DFT results

With r2SCAN, we obtain for rhombohedral lanthanum orthoferrite (at p = 7.5 GPa) a cell parameter a of 5.518 Å, a c of 13.19 Å, a volumetric mass density of 6.953 g/cm3, a mean NN distance of 2.055 Å, a smallest first-neighbour distance of iron of 1.968 Å and a longest center-to-vertex distance in the Fe coordination polyhedron of 1.968 Å. Experiment gives LaFeO3 (orthorhombic, Pnma) at ambient pressure a density of 6.63 g/cm³.
With r2SCAN, we obtain for Ra2CaPoO6 (Fm-3m, No. 225) a convex hull distance ΔE_hull of 0.0 meV/atom, an E_coh of 4.76 eV per atom, a volumetric mass density of 8.09 g/cm3 and a formation energy E_f calculated with spin–orbit coupling (SOC) of -2.260 eV per atom.
Calculations on Ca4Bi2Te (I-42d, No. 122) (at T = 300 K) with r2SCAN+rVV10 yield a κL along a of 1.4 W m⁻¹ K⁻¹, a LTC along the b-axis of 1.4 W m⁻¹ K⁻¹ and a c-axis lattice thermal conductivity of 1.4 W m⁻¹ K⁻¹.
With the Boltzmann equation for a metal (on r2SCAN's electron-phonon coupling, with PBEsol's spin-orbit correction), we obtain for Pt7Sb (Fm-3m, No. 225) a r2SCAN electron mean free path at room temperature, including any spin-orbit correction of 2.6 nm, a phonon contribution to the electrical resistivity at room temperature at the r2SCAN level, with any spin-orbit coupling (SOC) correction included of 70.99 micro-ohm cm, a 300 K resistivity of 8-nm-wide square nanowires from r2SCAN, corrected for spin-orbit interaction where applicable of 83.4 micro-ohm cm, a r2SCAN Drude scattering time τ of electrons at room temperature, including any SOC correction of 6.9 fs, a ratio of the resistivity along the least conductive direction to that along the most conductive of 1.00 and a smallest principal value of the phonon-limited resistivity tensor at room temperature of 70.99 micro-ohm cm.
Calculations on Ti6RuPd (Pm-3, No. 200) with MACE-MPA-0 (machine-learned potential) yield a formation energy of -0.3 eV per atom.
With r2SCAN with HSE06 band edges, we obtain for the point defect In_{Ga} in ordered In1.75Ga0.25O3 (C2/c, No. 15) (at the chemical potential limit most favorable to the defect) (remark: Its formation energy is below zero at every Fermi level, so either the crystal takes up this defect in bulk, or a competing phase that would limit it isn't listed) a formation energy (charge 0, Fermi level at VBM) of -0.24 eV.
Calculations on Ni2Te3O8 (C2/c, No. 15) (at T = 300 K) with r2SCAN+U yield a phonon frequency below which 50% of the heat is carried for a grain size of 100 nm of 54 cm^-1 and a phonon frequency below which 90% of the heat is carried for a grain size of 100 nm of 192 cm^-1.
With r2SCAN+rVV10, we obtain for amorphous Sn–Zn–Hf–O (21.8 at.% Sn, 7.1 at.% Zn, 6.8 at.% Hf and 64.3 at.% O) (remark: a learned potential made the glass; this method failed its lab check; its conductivities tend to be low) a kAF (T = 600 K) of 0.948 W m⁻¹ K⁻¹.
Calculations on the Si_{Hf}–V_{O} pair in HfO2 (hafnium dioxide) (Pca21, No. 29) with HSE06 yield a (−1/−2) thermodynamic transition level above the valence band edge of 5.00 eV, a (−1/−2) thermodynamic transition level below the conduction band edge of 1.08 eV, a (−2/−3) thermodynamic transition level above the valence band edge of 5.21 eV, a (−2/−3) thermodynamic transition level below the conduction band edge of 0.87 eV, a (−3/−4) thermodynamic transition level above the valence band edge of 5.25 eV and a (−3/−4) thermodynamic transition level below the conduction band edge of 0.84 eV.
Calculations on antiperovskite Sr3SbN (Pm-3m, No. 221) with strained cells' levels (r2SCAN, without spin-orbit coupling) yield a deformation potential E_def of the valence band of 2.8 eV.
With r2SCAN with HSE06 band edges, we obtain for the point defect S_{Se} in ordered ZnSe0.875S0.125 (F-43m, No. 216) (4a site (0, 0, 0), most favorable growth conditions for the defect) a formation energy (charge 0, Fermi level at VBM) of 0.07 eV.
Calculations on the (11-3) surface of AgSbAsO6 (C2/c) (ending in O over half a plane of Ag, AsO2 and O) with r2SCAN yield a change in distance of the outermost O atoms from the slab midplane on relaxation of -0.01 Å.